{"formula": "BrI₃K₂", "sg": "C2/m, #12", "xc": "r2SCAN meta-GGA", "volume of the conventional unit cell [Å³]": 600.2, "number of formula units Z": 2, "volume per atom [Å³]": 50.01}
{"formula": "InO₃Sm", "sg": "Pnma, #62", "xc": "HSE06 hybrid DFT", "unit-cell volume (20 atoms) [Å³]": 266.4}
{"formula": "NiAs-type AlP", "sg": "P63/mmc", "xc": "r2SCAN meta-GGA", "cell volume (Z = 2) [Å³]": 63.96}
{"formula": "Al₆Ca₄O₁₂Te", "sg": "I-43m, #217", "xc": "r2SCAN meta-GGA", "conventional cell volume [Å³]": 768.7, "number of atoms in the cell": 46}
{"formula": "CMoNNb", "sg": "Pm, #6", "xc": "DFT (PBEsol)", "cell volume V (8 atoms) [Å³]": 83.43}
{"formula": "SeTe₂Y₃", "sg": "P-3m1, #164", "xc": "MS1", "volume of the conventional unit cell [Å³]": 164.7, "number of formula units Z": 1}
{"formula": "ordered Zr₀.₅Ti₀.₅Nb₃", "sg": "R-3m, #166", "xc": "r2SCAN meta-GGA", "unit-cell volume (hexagonal axes) [Å³]": 442.6, "number of atoms in the cell": 24}
{"formula": "cubic Na₃Sb", "xc": "vdW-DF-cx", "unit cell volume (Z = 4) [Å³]": 429.1, "volume per atom [Å³]": 26.82}
{"formula": "Cr₅MgSe₇Te", "sg": "R3m, #160", "xc": "SevenNet-0 (machine-learned potential)", "unit cell volume (hexagonal axes, Z = 3) [Å³]": 948.3}
{"formula": "HfNiSi₂", "sg": "P4/nmm, #129", "xc": "PET-OMat-S (machine-learned potential)", "unit cell volume (Z = 2) [Å³]": 119.4}
{"formula": "ordered K₀.₅Na₀.₅MgBi", "sg": "P4mm, #99", "xc": "DFT (PBEsol)", "volume of the unit cell (6 atoms) [Å³]": 185.7}
{"formula": "GeSi", "sg": "P-6m2", "xc": "r2SCAN meta-GGA", "volume of the unit cell [Å³]": 171.2, "number of atoms in the cell": 8}
{"formula": "AgK₂TaTe₄", "sg": "Fddd, #70", "xc": "r²SCAN+rVV10", "unit cell volume (Z = 8) [Å³]": 2290}
{"formula": "ordered PbGe₀.₂₅Sn₀.₇₅", "sg": "P2, #3", "xc": "DFT (PBEsol)", "unit cell volume (8 atoms) [Å³]": 290.3, "volume per atom [Å³]": 36.29}
{"formula": "NbNi₂Si₄Ti", "sg": "P4mm, #99", "xc": "DFT (PBEsol)", "unit cell volume (8 atoms) [Å³]": 106.2}
{"formula": "Br₃CaIK₂", "sg": "Cm, #8", "xc": "MACE-MPA-0 (machine-learned potential)", "unit cell volume (14 atoms) [Å³]": 512.4}
{"formula": "sulvanite-type Cu₃Se₄Ta", "xc": "r2SCAN meta-GGA", "conventional cell volume [Å³]": 181.3, "number of formula units Z": 1}
{"formula": "InBr3", "sg": "C2/m", "xc": "revPBE+D3", "conventional cell volume [Å³]": 493.6, "number of atoms in the cell": 16}
{"formula": "AgRbSe₂Zn", "sg": "Cmme, #67", "xc": "PET-MAD-S 1.6 (machine-learned potential)", "unit cell volume (Z = 4) [Å³]": 560.9, "volume per atom [Å³]": 28.04}
{"formula": "Cu₂HfSi₂", "sg": "I4/mmm, #139", "xc": "PET-MAD-S 1.6 (machine-learned potential)", "volume of the conventional unit cell [Å³]": 140.0, "number of atoms in the cell": 10, "volume per atom [Å³]": 14.00}
{"formula": "α-MnS", "sg": "Fm-3m, #225", "xc": "PBE+D3", "remark": "D3 may have made this false", "cell volume V (Z = 4) [Å³]": 128.1, "volume per atom [Å³]": 16.01}
{"formula": "Ba₃Ni₂O₉Se", "sg": "P3m1, #156", "xc": "r²SCAN+U", "unit cell volume (Z = 2) [Å³]": 398.7}
{"formula": "orthorhombic B₂Os", "sg": "Pmmn, #59", "xc": "PET-MAD-S 1.6 (machine-learned potential)", "unit cell volume [Å³]": 55.24, "number of atoms in the cell": 6}
{"formula": "ordered Hf₁.₅Zr₀.₅Pt₂GaBi", "sg": "C2, #5", "xc": "HSE06 hybrid DFT", "unit cell volume [Å³]": 504.5, "number of atoms in the cell": 24}
{"formula": "F₆KTa", "sg": "Fm-3m, #225", "xc": "r2SCAN meta-GGA", "unit cell volume [Å³]": 753.9, "number of atoms in the cell": 32}
{"formula": "PdS", "sg": "P6₃mc, #186", "xc": "r2SCAN meta-GGA", "unit cell volume (Z = 2) [Å³]": 76.27}
{"formula": "P₂Zn", "sg": "R3m, #160", "xc": "DFT-LDA", "volume of the unit cell (hexagonal axes) [Å³]": 135.2, "number of formula units Z": 3}
{"formula": "CHfNNb", "sg": "P4/mmm, #123", "xc": "vdW-DF-cx", "volume of the unit cell [Å³]": 45.29, "number of atoms in the cell": 4, "volume per atom [Å³]": 11.32}
{"formula": "CaAl2", "sg": "P63/mmc", "xc": "r2SCAN meta-GGA", "cell volume V (6 atoms) [Å³]": 135.7}
{"formula": "Ca₂CdPd₂", "sg": "Immm, #71", "xc": "r²SCAN-L", "volume of the conventional unit cell (Z = 2) [Å³]": 229.0}
{"formula": "GaMgSn₄", "sg": "P2₁/c, #14", "xc": "r2SCAN meta-GGA", "unit-cell volume (Z = 2) [Å³]": 303.2}
{"formula": "Ga₃LaPt", "sg": "I4mm, #107", "xc": "r2SCAN meta-GGA", "conventional cell volume (Z = 2) [Å³]": 200.3}